Simulation summary

We ran r2SCAN+rVV10 on HgZnTe2 (Pmn21) and found that its EFG Vzz (Zn) is -0.42 ×10²¹ V/m², its Zn quadrupolar asymmetry parameter ηQ is 0.33, its size of the Zn NMR quadrupolar coupling CQ is 1.25 MHz and its highest NQR transition frequency for Zn is 0.367 MHz.
When NiIr2S4 (Fd-3m) is calculated with r2SCAN+rVV10, the V/N is 16 Å³/atom.
When Zr2TaNbGe2 (zirconium tantalum niobium germanide) (#71) ((001) in-plane biaxial strain of -1.5%) is calculated with PET-OMat-S (machine-learned potential), the V/N is 18 Å³/atom.
When CaPt(BO3)2 (#148) is calculated with r2SCAN shifted to the HSE06 gap, the long-wavelength limit of the optical refractive index n∞ is 2.00, the ε∞ is 4.01, the optical constant n at 589 nm is 2.06, the Δn (long-wavelength limit) is 0.186, the Δn(589 nm) is 0.215 and the νd is 24.
When AgGeF6 (#2) is calculated with r2SCAN, the average Bader charge of Ag is 1.37 e, the average Bader charge of Ge is 2.80 e and the average Bader charge of F is -0.70 e.
When HfPdNi2Ge2 (P4mm) (+1% biaxial strain in the (001) plane) is calculated with PET-OMat-S (machine-learned potential), the V/N is 15 Å³/atom.
We ran r2SCAN on SrAg2GeS4 (#23) and found that its mean phonon frequency ⟨ω⟩ for Ag atoms is 74 cm^-1, its mean phonon frequency ⟨ω⟩ for Sr atoms is 85 cm^-1, its mean phonon frequency ⟨ω⟩ for Ge atoms is 210 cm^-1 and its mean phonon frequency ⟨ω⟩ for S atoms is 232 cm^-1.
We ran rev-vdW-DF2 on In2S5 (C2/m) and found that its V/N is 24 Å³/atom.